Laboratory data

formula & method & unit-cell volume [Å³] \\
\hline
K2CuCl4(H2O)2 (mitscherlichite, P42/mnm, Z = 2, artificial material, X-ray diffraction) & experiment & 440.8 \\